At the r2SCAN+rVV10 with HSE06 band edges level, a vacant magnesium site in MgCd2Te3 in No. 9 (at the allowed chemical potentials that minimize its formation energy) (remark: further charges may be stable) shows a formation energy with Fermi level in mid gap of 1.24 eV.
According to r2SCAN+rVV10, orthorhombic PbZrO3(001) (distorted by relaxation) on cubic VN(100) (remark: an idealized interface; this method failed its lab check) has an inverse interface capacitance with frozen ions of 0.6 m²/F and an added equivalent oxide thickness with frozen ions of 0.2 Å.
According to HSE06, KBa2O6I in R-3 (-0.8% uniaxial strain along [11-20]) has a density of 5.450 g/cm³ and a mean distance to the nearest neighbour of 2.103 Å.
At the r2SCAN level, Mg2HgSe3 in No. 9 shows a density of 4.93 g/cm³, an energy above competing phases of 14 meV/atom and a cohesive energy of 2.97 eV/atom.
According to r2SCAN+U, MnScPaO6 in No. 149 has a mean electron mass of 15.00 m_e.
At the r2SCAN level, Ba2AuIn in P4/mmm shows a width of hyperbolic range of 0.00 eV and a mean interband ε2 from 800 to 2500 nm of 28.
At the r2SCAN level, MgAgZn in No. 74 shows an interband ε2 (3 eV) of 10 and an interband ε2 (5 eV) of 2.2.
At the r2SCAN level, CaPd2Al9 in No. 141 shows an interband ε2 (3 eV) of 16 and an interband ε2 (5 eV) of 5.8.
At the r2SCAN level, the (010) face of CaAl2O4 (calcium monoaluminate) in No. 11 shows a surface energy of 1.10 J/m2.
According to r2SCAN, Mg2Ni2Ga in No. 71 has a wavelength (dip in reflectance) of 400 nm and a reflectance (dip in reflectance) of 44 %.
At the HSE06 level, C on Al's site next to a vacancy of O in alpha-Al2O3 in R-3c (remark: C_Al–v_O can rearrange into a lower defect) shows a binding energy (positive if they attract) (C_Al(+1) + v_O(0) → C_Al–v_O(+1)) of 1.88 eV.
At the r2SCAN level, CuZnRhO4 in Imma (at 600 K) shows a lattice thermal conductivity of 10 W/(m K), an isotopically pure lattice thermal conductivity of 10 W/(m K), a lattice thermal conductivity in 100 nm grains of 5.9 W/(m K), a lattice thermal diffusivity of 2.8 mm²/s, an isochoric heat capacity of 3.64 MJ/(m³ K) and a heat capacity weighted anharmonic linewidth percent of frequency of 2.8.
At the r2SCAN level, Ba2ZnGe in No. 11 shows an electrons per atom (filled shells, Ge 4p) of 4.3 and a band centre from the Fermi level (filled shells, Ge 4p) of -1.48 eV.
According to r2SCAN+rVV10 shifted to the HSE06 gap, Rb2Tl2Se3 in No. 12 has a refractive index at long wavelengths of 3.18, an electronic permittivity of 10.1, a birefringence at long wavelengths of 2.116, a birefringence at 589 nm of 2.891, an onset of direct absorption at 1 per μm of 1.01 eV and a theoretical onset above band gap of 0.33 eV.
According to r2SCAN, Y4Zn2InAl in R-3m has a field gradient's asymmetry (Al) of 0.00, a quadrupole coupling size (Al) of 0.150 MHz and a highest NQR line (Al) of 0.045 MHz.
According to r2SCAN and r2SCAN+rVV10, BaSrAg2P2 in No. 164 has a highest polar longitudinal frequency of 271 cm-1.